Simulation summary

[r²SCAN] SrDy₂O₄(311) slab (Fd3̄m): γ_surf = 1.2 J m-2
[r²SCAN] ZrNiAu(101) slab (Pnma), NM calculation: γ_surf = 1.7 J m-2
[r²SCAN+rVV10] LiPtBi(101̄0) slab (P6₃/mmc): γ_surf = 0.8 J m-2
[r²SCAN] Sr₂YInS₅(100) slab (Cmc2₁), Sr₂YInS₅-terminated, with Sr₂YInS₅ beneath: γ_surf = 1.0 J m-2
[r²SCAN] SrCaCoN₂(010) slab (C2/m): γ_surf = 0.7 J m-2
[r²SCAN] LaAu₂Al₃(201̄) slab (C2/m): γ_surf = 1.3 J m-2
[LDA] Ag₂GaS₃(010) slab (Cc), t_film = 6.0 Å (remark: doubtful: it includes the strain energy of another functional's geometry): γ_surf = 0.6 J m-2
[Stillinger-Weber (force field)] Cd₂Hg₂ZnTe₅(100) slab (I4̄m2), t_film = 9.1 Å: γ_surf = 0.5 J m-2
[r²SCAN] NbCrSi(112̄1) slab (P6̄2m): γ_surf = 2.2 J m-2
[r²SCAN] HfTiIr (Imma), (211) surface: γ_surf = 2.3 J m-2
[r²SCAN] Li₂BaSn(011) slab (Pmmn): γ_surf = 0.5 J m-2
[PBEsol] BaPdInSn₂(100) slab (I4mm), t_film = 9.7 Å: γ_surf = 0.8 J m-2
[MACE-MPA-0+D3(BJ) (machine-learned potential)] Ag₂CdSiTe₄(100) slab (I4̄2m), t_film = 6.3 Å: γ_surf = 0.4 J m-2
[r²SCAN] ordered Cd₀.₈Zn₀.₂S(010) slab (Cmc2₁): γ_surf = 0.4 J m-2
[r²SCAN] Mn₂FeGe(111) slab (F4̄3m): γ_surf = 1.7 J m-2
[r²SCAN+rVV10] HgIn2Te2 (P21/m), (001) surface: γ_surf = 0.4 J m-2